- ScPtSi2 (space group Pnma): r²SCAN minimum platinum–silicon bond distance d_min 2.40 Å, distance between nearest silicon atoms 2.42 Å, minimum scandium–silicon bond distance d_min 2.82 Å
- Nb2Ni3Rh3 (space group Pmmm): r²SCAN optical absorption per unit volume of a small spherical particle in water between 400 and 700 nm 6.5 μm²/μm³, optical absorption per unit volume of a small spherical particle in water between 700 and 1350 nm 2.1 μm²/μm³
- BaSbO2Cl (space group Cmcm), Sb on the Ba site: r²SCAN with HSE06 band edges (remark: further charges may be stable) ε(1-/3-) − Ev 3.19 eV, Ec − ε(1-/3-) 0.79 eV
- LaCuGaAl (space group R3m): r²SCAN plasma frequency 4.24 eV, rms electron group velocity at EF 5.14 ×10⁵ m/s, product of electrical resistivity ρ and carrier mean free path λ 15.3 ×10⁻¹⁶ Ω m², smallest principal plasma frequency 3.03 eV, max. plasma freq. 4.74 eV, ρλ product along the best axis 13.1 ×10⁻¹⁶ Ω m²
- CdZnTeSe (space group R3m): r²SCAN+rVV10 ΔHf -0.64 eV per atom
- AgAu3Sn3 (space group R-3): r²SCAN minimum gold–tin bond distance d_min 2.74 Å, minimum silver–gold bond distance d_min 2.90 Å
- hexagonal Pr(0001)/rhombohedral AlF3(10-11) junction: r²SCAN+rVV10 (remark: this method failed a lab check: work of separation) separation work 1.45 J m⁻²
- NiMnP2O7 (space group C2): r²SCAN+U 11 component of the elastic stiffness tensor in Voigt notation 243 GPa, 12 component of the elastic stiffness tensor in Voigt notation 72.3 GPa, 13 component of the elastic stiffness tensor in Voigt notation 100 GPa, 22 component of the elastic stiffness tensor in Voigt notation 212 GPa, 23 component of the elastic stiffness tensor in Voigt notation 120 GPa, 33 component of the elastic stiffness tensor in Voigt notation 214 GPa
- Pna21 BiInO3(010) on F-43m BeS(110): r²SCAN+rVV10 with HSE06 band edges valence band lineup (film measured from the substrate) -0.701 eV, conduction band lineup (film measured from the substrate) -0.941 eV
- LaNi2AsN (space group Cmcm): r²SCAN superconducting Tc for a Coulomb pseudopotential of 0.10 0.27 K, superconducting Tc for a Coulomb pseudopotential of 0.16 0.00 K
- ScAl7N8 (space group Cm), conduction electrons: r²SCAN with spin–orbit coupling thermopower at 900 K for a doping level of 1e+18 cm⁻³ -546 μV K⁻¹, thermopower at 900 K for a doping level of 1e+19 cm⁻³ -353 μV K⁻¹, thermopower at 900 K for a doping level of 1e+20 cm⁻³ -195 μV K⁻¹, thermopower at 900 K for a doping level of 1e+21 cm⁻³ -104 μV K⁻¹
- RhAg4 (space group I4/m): PBEsol+DMFT largest screened d-shell local moment in the paramagnetic phase 0.174 μ_B, instantaneous d-shell moment (maximum over sites) 1.137 μ_B, quasi-particle mass in units of the bare band mass 1.257
- delafossite CuAlO2 (space group R-3m): r²SCAN minimum copper–oxygen bond distance d_min 1.86 Å, minimum aluminum–oxygen bond distance d_min 1.90 Å
- KNa2Tl3Cl6 (space group C2/m): r²SCAN+rVV10 volume per atom 28.1 Å³/atom
- Cu2Te2O5Br2 (space group P-4): r²SCAN+U electric field gradient (EFG) Vzz at bromine nuclei 24.6 ×10²¹ V/m², asymmetry parameter η of the Br EFG tensor 0.42, size of the Br NMR quadrupolar coupling CQ 184 MHz, maximum bromine nuclear quadrupole resonance (NQR) frequency 94.6 MHz
- Hg2TeSe (space group R3m): r²SCAN+rVV10 CIELAB lightness L* 67, CIELAB a* 1, yellowness (b*) 6, CIELAB chroma C* 6
- Ag2ZnI4 (space group Pmn21): HSE optical permittivity ε_opt 4.30, index of refraction (n) 2.07, Δn 0.048, below-gap reflectance 0.122, electronic polarizability αe 30.4 Å³ per formula unit
- Ca2TeO5 (space group C2/c), conduction electrons: r²SCAN with spin–orbit coupling thermopower at 300 K for a doping level of 1e+18 cm⁻³ -419 μV K⁻¹, thermopower at 300 K for a doping level of 1e+19 cm⁻³ -227 μV K⁻¹, thermopower at 300 K for a doping level of 1e+20 cm⁻³ -77 μV K⁻¹, thermopower at 300 K for a doping level of 1e+21 cm⁻³ -20 μV K⁻¹
- o'-P2O5 (space group Pnma), O monovacancy, 8d site (0.13, 0.0, 0.29): HSE ε(2+/0) − Ev 2.90 eV, Ec − ε(2+/0) 4.53 eV, ε(0/2-) − Ev 5.09 eV, Ec − ε(0/2-) 2.34 eV
- Mo2Ru4AgAl (space group R-3m): GGA-PBEsol elastic stiffness constant C33 414.9 GPa, elastic stiffness constant C44 89.27 GPa, ν (Hill average) 0.352, longitudinal wave speed cL in a polycrystal 5.992 km/s, transverse wave speed cT in a polycrystalline solid 2.865 km/s, Debye characteristic temperature from elastic data 395.9 K
- FeI2 (space group C2/m): r²SCAN+U+rVV10 and HSE06 static dielectric constant 8.2
- AgBiSe2 (space group R-3m): r²SCAN+rVV10 electric field gradient (EFG) Vzz at selenium nuclei 6.54 ×10²¹ V/m², asymmetry parameter η of the Se EFG tensor 0.00
- Cu2In2SeS3 (space group C2): r²SCAN root-mean-square displacement of Cu along one axis at 298 K 0.132 Å, root-mean-square displacement of In along one axis at 298 K 0.105 Å, root-mean-square displacement of Se along one axis at 298 K 0.100 Å, root-mean-square displacement of S along one axis at 298 K 0.100 Å
- Hg3MgSeTe3 (space group Pmm2): r²SCAN theoretical electronic band gap 0.16 eV
- Sc4O4Se3 (space group Amm2): r²SCAN with spin–orbit coupling (remark: The undoped crystal's own electrons and holes change the coefficient by 10 μV/K or more up to 10¹⁸ per cm³ at 900 K, and the second set's often at heavier doping and lower temperature too. Those values hang on the gap, and on giving electrons and holes the same relaxation time. r2SCAN usually makes a gap too narrow. HSE06 gives these bands a gap of 1.39 eV) intrinsic thermopower at 600 K -254 μV K⁻¹, intrinsic thermopower at 900 K -120 μV K⁻¹
- X2 phase Y2SiO5, free holes: HSE06 with spin–orbit coupling thermopower at 900 K for a doping level of 1e+18 cm⁻³ 781 μV K⁻¹, thermopower at 900 K for a doping level of 1e+19 cm⁻³ 582 μV K⁻¹, thermopower at 900 K for a doping level of 1e+20 cm⁻³ 384 μV K⁻¹, thermopower at 900 K for a doping level of 1e+21 cm⁻³ 183 μV K⁻¹
- LaP (space group P63/mmc), temperature: 900, bands: hse06, carriers: electrons, doping: 19: AMSET without the carriers' screening of phonons (r²SCAN's bands fitted to HSE06's, with spin-orbit coupling) Seebeck coefficient calculated with AMSET at 900 K and an electron concentration of 10¹⁹ cm⁻³ -155 μV K⁻¹, peak n-type thermoelectric power factor S²σ at 900 K from AMSET 19.6 μW/(cm K²), peak n-type thermoelectric power factor S²σ at 900 K along the most favorable axis, from AMSET 28.0 μW/(cm K²), peak n-type ZT at 900 K with an assumed lattice thermal conductivity 0.76
- Cs2TlAlCl6 (space group Fm-3m), (111) biaxial strain, ε = +1.5%: r²SCAN (remark: doubtful) CBM effective mass 0.46 m₀
- CaLaO2(O2) (space group Cm): r²SCAN mean Ca Bader volume 12.6 Å³, mean La Bader volume 19.1 Å³, mean O Bader volume 15.2 Å³
- B19 TiPd, (100) in-plane biaxial strain of +2.4%, no out-of-plane cell relaxation: r²SCAN+rVV10 density of states within about 0.2 eV of the Fermi energy 1.067 states/eV per atom, Fermi velocity averaged over the Fermi surface 3.047 10⁵ m/s
- Rb5ThO5 (space group C2/m): HSE largest unsigned sphere-projected magnetic moment among oxygen sites 0.39 μ_B
- C7H10OS4Si (space group P-1): r²SCAN+rVV10 energy above hull (E_hull) 269 meV atom⁻¹, cohesive energy per atom 4.35 eV per atom, volumetric mass density 1.62 g/cm3